First-principles data

Sb8Se3S9 (P-1), Se(3d5/2) photoemission peak / HSE06 / E_B referred to the valence-band maximum (VBM) 52.43 eV
PZT 50/50 (Pb2ZrTiO6) (R3m), Pb(4f) photoemission peak, reference: lead, in space group 225 / r2SCAN / E_B referred to the valence-band maximum (VBM) 136.53 eV / shift in binding energy -0.37 eV / initial-state BE shift -1.88 eV / final-state contribution to the core-level shift 1.51 eV